First-principles data

## Y2Ga2Se (C2/m)
DFT-PBEsol results
unit cell volume (10 atoms): 215.1 Å³
volume per atom: 21.51 Å³

## monoclinic LiMn2F6 (C2/c)
DFT-r2SCAN results
volume of the unit cell: 403.6 Å³
number of atoms in the cell: 36

## cubic CrGe4 (Im-3m)
AM05 results
cell volume: 177.1 Å³
number of atoms in the cell: 10

## Ti5In4Ga (P4/mmm)
DFT-PBEsol results
cell volume V: 177.5 Å³
number of atoms in the cell: 10